CuGePS (space group R3m) by r2SCAN meta-GGA => vibrational Helmholtz energy A_vib at 50 K 42 meV per atom, vibrational Helmholtz energy A_vib at 100 K 40 meV per atom, vibrational Helmholtz energy A_vib at 200 K 25 meV per atom, vibrational Helmholtz energy A_vib at 298 K 1 meV per atom, vibrational Helmholtz energy A_vib at 600 K -114 meV per atom, vibrational Helmholtz energy A_vib at 1000 K -325 meV per atom